DFT results

Calculations on orthorhombic AgAlC4N2P2 in #35 with DFT (r2SCAN) yield a unit-cell volume (Z = 2) of 548.2 Å³. Calculations on La2MnO4 in I4/mmm with r²SCAN+rVV10 (remark: not the ground state) yield a unit-cell volume of 205.5 Å³, a number of formula units Z of 2 and a volume per atom of 14.68 Å³.